Computed values

r2SCAN+rVV10 predicts that BaSrCa₂Sb₂O [I4mm] (at a temperature of 600 K) has a median free path (heat carriers) of 16 nm, a median speed (heat carriers) of 2.4 km/s and a median lifetime (heat carriers) of 7.2 ps.
r2SCAN gives Ca₂BN₂Cl [Pnma] (at a temperature of 300 K) a median free path (heat carriers) of 15 nm, a median speed (heat carriers) of 2.7 km/s and a median lifetime (heat carriers) of 6.1 ps.
r2SCAN gives BaCu₂(AsO₄)₂ [P2₁/c] (at a temperature of 300 K) a median free path (heat carriers) of 7.2 nm, a median speed (heat carriers) of 2.1 km/s and a median lifetime (heat carriers) of 3.2 ps.
r2SCAN predicts that hafnium digermanide (HfGe₂) [Cmcm] (at a temperature of 300 K) has a median free path (heat carriers) of 30 nm, a median speed (heat carriers) of 2.4 km/s and a median lifetime (heat carriers) of 12 ps.
r2SCAN gives Ba₂MgReN₄ (barium magnesium rhenium nitride) [P2₁/m] (at a temperature of 600 K) a median free path (heat carriers) of 25 nm, a median speed (heat carriers) of 2.4 km/s and a median lifetime (heat carriers) of 8.2 ps.
r2SCAN predicts that Sn3O4 [Pbam] (at 600 K) has a median free path (heat carriers) of 13 nm, a median speed (heat carriers) of 2.3 km/s and a median lifetime (heat carriers) of 5.2 ps.
r2SCAN+U gives MnVO3 [P-1] (at 300 K) a median free path (heat carriers) of 40 nm, a median speed (heat carriers) of 3.7 km/s and a median lifetime (heat carriers) of 8.3 ps.
r2SCAN+rVV10 gives ordered AgInTe₁.₅Se₀.₅ [C2] (at a temperature of 300 K) a median free path (heat carriers) of 46 nm, a median speed (heat carriers) of 1.5 km/s and a median lifetime (heat carriers) of 29 ps.
r2SCAN+U gives MgMnGe2O6 [C2/c] (at 600 K) a median free path (heat carriers) of 27 nm, a median speed (heat carriers) of 3.4 km/s and a median lifetime (heat carriers) of 6.0 ps.
r2SCAN predicts that samarium aluminate perovskite (at a temperature of 600 K) has a median free path (heat carriers) of 15 nm, a median speed (heat carriers) of 3.3 km/s and a median lifetime (heat carriers) of 5.1 ps.
r2SCAN predicts that ScInO₃ (scandium indium oxide) [P6₃/mmc] (at a temperature of 600 K) has a median free path (heat carriers) of 8.7 nm, a median speed (heat carriers) of 3.4 km/s and a median lifetime (heat carriers) of 2.3 ps.
r2SCAN gives CASN (CaAlSiN₃) [P2₁] (at a temperature of 600 K) a median free path (heat carriers) of 69 nm, a median speed (heat carriers) of 5.1 km/s and a median lifetime (heat carriers) of 9.6 ps.
r2SCAN gives Ca₂RuH₆ (calcium ruthenium hydride) [Fm-3m] (at a temperature of 300 K) a median free path (heat carriers) of 46 nm and a median speed (heat carriers) of 3.2 km/s.
r2SCAN gives RbSmO₂ (rubidium samarium oxide) [R-3m] (at a temperature of 600 K) a median free path (heat carriers) of 6.2 nm, a median speed (heat carriers) of 2.5 km/s and a median lifetime (heat carriers) of 3.0 ps.
r2SCAN gives Dy-211 (BaDy₂CuO₅) (at a temperature of 300 K) a median free path (heat carriers) of 57 nm, a median speed (heat carriers) of 2.6 km/s and a median lifetime (heat carriers) of 17 ps.
r2SCAN predicts that GeSi₆₄ [P-43m] (at a temperature of 600 K) has a median free path (heat carriers) of 12 nm, a median speed (heat carriers) of 3.0 km/s and a median lifetime (heat carriers) of 4.0 ps.
r2SCAN gives CsVN₂ (cesium vanadium nitride) [Fd-3m] (at a temperature of 300 K) a median free path (heat carriers) of 5.6 nm, a median speed (heat carriers) of 5.0 km/s and a median lifetime (heat carriers) of 0.93 ps.
r2SCAN+U gives CaV2O(PO4)2 [Pnma] (at 300 K) a median free path (heat carriers) of 6.8 nm, a median speed (heat carriers) of 2.8 km/s and a median lifetime (heat carriers) of 2.3 ps.
r2SCAN+rVV10 gives defect chalcopyrite zinc gallium telluride (at a temperature of 300 K) a median free path (heat carriers) of 88 nm, a median speed (heat carriers) of 1.7 km/s and a median lifetime (heat carriers) of 45 ps.
r2SCAN+U gives La₂AlCrO₆ (lanthanum aluminum chromium oxide) [C2/m] (at a temperature of 300 K) a median free path (heat carriers) of 12 nm, a median speed (heat carriers) of 3.2 km/s and a median lifetime (heat carriers) of 4.1 ps.
r2SCAN gives β-ytterbium borate (at a temperature of 600 K) a median free path (heat carriers) of 12 nm, a median speed (heat carriers) of 2.8 km/s and a median lifetime (heat carriers) of 4.0 ps.
r2SCAN gives BaSr3O4 [Cmmm] (at 300 K) a median free path (heat carriers) of 33 nm, a median speed (heat carriers) of 2.9 km/s and a median lifetime (heat carriers) of 11 ps.
r2SCAN predicts that Al(SO₄)F [C2/c] (at a temperature of 300 K) has a median free path (heat carriers) of 11 nm, a median speed (heat carriers) of 3.7 km/s and a median lifetime (heat carriers) of 3.5 ps.
r2SCAN predicts that Ba₂RhTaO₆ (barium rhodium tantalum oxide) [P6₃/mmc] (at a temperature of 600 K) has a median free path (heat carriers) of 17 nm, a median speed (heat carriers) of 2.8 km/s and a median lifetime (heat carriers) of 5.6 ps.